Task: estimate the r²SCAN result for Cu2 Mn1 (P21/m, no. 11).
Answer: near-Fermi-level density of states (DOS, window half-width ≈ 0.4 eV) 0.364 states/eV per atom and maximum local spin moment 3.679 Bohr magnetons

Task: estimate the DFT-LDA result for Ge1 O2 V1 (R-3m, no. 166).
Answer: near-Fermi-level density of states (DOS, window half-width ≈ 0.4 eV) 0.720 states/eV per atom

Task: estimate the HSE result for ordered SrRu2GeAs0.5P0.5 (Amm2, no. 38).
Answer: near-Fermi-level density of states (DOS, window half-width ≈ 0.4 eV) 0.330 states/eV per atom, G_H 69.15 GPa, VRH Young's modulus 163.8 GPa, maximum zone-centre phonon frequency ω_max of the modelled cell 394.1 1/cm, mixing enthalpy with respect to I4mm SrRu2GeP and I4mm SrRu2GeAs -1.863 meV per atom and Poisson's ratio from the Hill-averaged bulk and shear moduli 0.185

Q: What does GGA-PBEsol give for In on the Ag site (next to 5 Ag and 5 Sc) in Ag3 Au1 Sc2 (P4mm, no. 99) (site fraction 1/12)?
A: The near-Fermi-level density of states (DOS, window half-width ≈ 0.4 eV) is 0.346 states/eV per atom.

Task: estimate the SG4 result for C1 N4 O1 Zr6 (C2, no. 5).
Answer: near-Fermi-level density of states (DOS, window half-width ≈ 0.4 eV) 0.307 states/eV per atom

Task: estimate the r²SCAN result for a neutral vacancy on the Fe sublattice in Fe2 Ga1 Si1 (P4/mmm, no. 123) (calculated in a cell of 32 atoms) (remark: doubtful).
Answer: near-Fermi-level density of states (DOS, window half-width ≈ 0.4 eV) 0.389 states/eV per atom, spin polarization P close to the Fermi level -20.10 %, net spin magnetisation per cell 4.089 Bohr magnetons and maximum local spin moment 1.903 Bohr magnetons

Task: estimate the HSE result for Sn substituting for Al (site 4 of 4) in MnAl5 (P21/m) (1 in 30).
Answer: near-Fermi-level density of states (DOS, window half-width ≈ 0.4 eV) 0.324 states/eV per atom

Task: estimate the r²SCAN result for Mo2 Pt1 Ru1 Si2 (P21/c, no. 14) (2/2 superlattice).
Answer: near-Fermi-level density of states (DOS, window half-width ≈ 0.4 eV) 0.703 states/eV per atom

Task: estimate the r²SCAN result for Ag1 Bi3 Si2 (Cc, no. 9).
Answer: near-Fermi-level density of states (DOS, window half-width ≈ 0.4 eV) 0.172 states/eV per atom

Task: estimate the GGA-PBEsol result for Co8 Nb3 Ti1 (P3m1, no. 156).
Answer: near-Fermi-level density of states (DOS, window half-width ≈ 0.4 eV) 1.444 states/eV per atom, spin polarization P close to the Fermi level -6.61 % and maximum local spin moment 0.615 Bohr magnetons

Task: estimate the LAK result for a neutral vacancy on the Pt sublattice in Pt1 Sn1 Ta6 (Pm-3, no. 200) (calculated in a cell of 32 atoms).
Answer: near-Fermi-level density of states (DOS, window half-width ≈ 0.4 eV) 0.968 states/eV per atom

Q: What does DFT-LDA give for ordered TiMoSe1.5Te2.5 (Cm, no. 8) (at 8 gigapascals)?
A: The near-Fermi-level density of states (DOS, window half-width ≈ 0.4 eV) is 0.694 states/eV per atom.

Task: estimate the r²SCAN result for Fe2 Mn1 Ni2 Pt1 (P4mm, no. 99) (biaxially strained by +1% in the (001) plane) (remark: doubtful).
Answer: near-Fermi-level density of states (DOS, window half-width ≈ 0.4 eV) 0.622 states/eV per atom and maximum local spin moment 3.742 Bohr magnetons

Q: What does DFT-LDA give for In substituting for Ir in D019 WIr3 (P63/mmc) (1 in 18)?
A: The near-Fermi-level density of states (DOS, window half-width ≈ 0.4 eV) is 0.616 states/eV per atom.

Task: estimate the HSEsol result for A15 V3Pt (Pm-3n).
Answer: near-Fermi-level density of states (DOS, window half-width ≈ 0.4 eV) 0.803 states/eV per atom

Q: What does r²SCAN give for a neutral vacancy on the Ni sublattice in Ni3 Ta1 (P63/mmc, no. 194) (calculated in a cell of 24 atoms)?
A: The near-Fermi-level density of states (DOS, window half-width ≈ 0.4 eV) is 0.537 states/eV per atom.

Task: estimate the HSE03 result for ordered TiMo0.5W0.5Ge2Si2 (C222, no. 21).
Answer: near-Fermi-level density of states (DOS, window half-width ≈ 0.4 eV) 0.268 states/eV per atom and maximum zone-centre phonon frequency ω_max of the modelled cell 407.8 1/cm

Task: estimate the SG4 result for ordered LuAl0.5Ga0.5C (Pm, no. 6).
Answer: near-Fermi-level density of states (DOS, window half-width ≈ 0.4 eV) 0.126 states/eV per atom and mixing enthalpy with respect to Cmcm LuAlC and Cmcm LuGaC -4.581 meV per atom

Q: What does r²SCAN give for Co2 Ir1 Ni8 (C2/m, no. 12) (-1% [010] uniaxial strain)?
A: The near-Fermi-level density of states (DOS, window half-width ≈ 0.4 eV) is 1.007 states/eV per atom, the spin polarization P close to the Fermi level is -64.89 % and the maximum local spin moment is 1.968 Bohr magnetons.

Task: estimate the optPBE-vdW result for Al3 C1 N2 Ti9 (P-3m1, no. 164).
Answer: near-Fermi-level density of states (DOS, window half-width ≈ 0.4 eV) 0.937 states/eV per atom

Task: estimate the vdW-DF-cx result for O1 Se5 Ti6 (P-62m, no. 189).
Answer: near-Fermi-level density of states (DOS, window half-width ≈ 0.4 eV) 0.369 states/eV per atom

Q: What does r²SCAN give for N on the C site in a sheet of C1 Nb2 Se2 (site fraction 1/9)?
A: The near-Fermi-level density of states (DOS, window half-width ≈ 0.4 eV) is 0.236 states/eV per atom.

Q: What does r²SCAN give for Co2 Cr1 Ti1 (P4/mmm, no. 123) (remark: doubtful)?
A: The near-Fermi-level density of states (DOS, window half-width ≈ 0.4 eV) is 0.419 states/eV per atom, the spin polarization P close to the Fermi level is 64.81 % and the maximum local spin moment is 2.454 Bohr magnetons.

Task: estimate the vdW-DF3-opt2 result for Bi on the Si site in Cu3 Si1 (C2/m, no. 12) (site fraction 1/8).
Answer: near-Fermi-level density of states (DOS, window half-width ≈ 0.4 eV) 0.306 states/eV per atom

Q: What does HSE12s give for Hf on the Ta site in Mo1 Ru1 Ta1 Ti1 (F-43m, no. 216) (site fraction 1/8)?
A: The near-Fermi-level density of states (DOS, window half-width ≈ 0.4 eV) is 0.650 states/eV per atom.

Task: estimate the r2SCAN-L result for Sn on the Ge site (6-fold site) in Ge4 Rh6 Zr1 (P-6m2, no. 187) (25% Sn doping).
Answer: near-Fermi-level density of states (DOS, window half-width ≈ 0.4 eV) 0.483 states/eV per atom

Task: estimate the AM05 result for Al1 Co6 In2 Sc3 (C2/m, no. 12).
Answer: near-Fermi-level density of states (DOS, window half-width ≈ 0.4 eV) 0.525 states/eV per atom

Task: estimate the GGA-PBEsol result for Ta on the Nb site (site 1 of 2) in Ir1 Nb1 (Pmma, no. 51) (site fraction 1/12).
Answer: near-Fermi-level density of states (DOS, window half-width ≈ 0.4 eV) 0.845 states/eV per atom

Task: estimate the HSE03 result for a neutral H interstitial in Y2SnC (R-3m) (28-atom cell).
Answer: near-Fermi-level density of states (DOS, window half-width ≈ 0.4 eV) 0.274 states/eV per atom

Task: estimate the AM05 result for a neutral In interstitial in ZrPdIn5 (P4/mmm) (28-atom cell).
Answer: near-Fermi-level density of states (DOS, window half-width ≈ 0.4 eV) 0.500 states/eV per atom

Task: estimate the MS-B86bl result for ordered Sr0.5Ca0.5Ni4Sn2 (I422, no. 97) (under biaxial strain of +2.4% in the (110) plane, other dimensions fixed).
Answer: near-Fermi-level density of states (DOS, window half-width ≈ 0.4 eV) 0.784 states/eV per atom

Task: estimate the r²SCAN result for P on the S site in S1 Zr1 (P4/nmm, no. 129) (site fraction 1/16).
Answer: near-Fermi-level density of states (DOS, window half-width ≈ 0.4 eV) 0.565 states/eV per atom